Simulation summary

Formula	Symmetry	Case	Functional	Adsorption energy of intact CH4 (r²SCAN) [eV]
(10-10) U5Ge4 surface	P63/mcm	-	r²SCAN	-0.18
(010) Y2HfRu surface	Pnma	-	r²SCAN	-0.16
La3Cu3In	Cmcm	(130) surface	r²SCAN	-0.22